PBEsol+SOC gives Ta<sub>2</sub>W<sub>2</sub>Ir (I4/mmm, No. 139) an electronic density of states near the Fermi level (within about 0.2 eV) of 0.736 states/eV per atom.